crystal, space group, theory, remark, result
BrCl₄P, P4/nmm, derived from diffusion Monte Carlo on cohesion (with LDA's fixed nodes) and from the RPA on formation and cohesion (on r2SCAN's orbitals), -, amount by which the random phase approximation underestimates the cohesive energy 0.23 eV/atom
calcium iridium germanide CaIr₄Ge₂, P4₂/mnm, DFT-r2SCAN, -, density of states at the Fermi energy including spin-orbit interaction 0.40 per eV per atom
YZrAl₄ intermetallic, F4̄3m, DFT-r2SCAN, without LO-TO splitting, maximum zone-center phonon frequency (no LO-TO splitting) 439 cm-1
"amorphous Te-Ge-Se (34 at.% Ge and 26 at.% Se, balance Te)", -, DFT-r2SCAN, a learned potential made the glass, static dielectric constant ε0 16.674